[optB86b-vdW] NaVSi2O6 in C2/c, No. 15: net magnetic moment per formula unit = 2.0 μB
[r²SCAN+rVV10] Y5Sn3 in P63/mcm, No. 193 (remark: the magnetic order is undecided): net moment per formula unit = 0.25 μB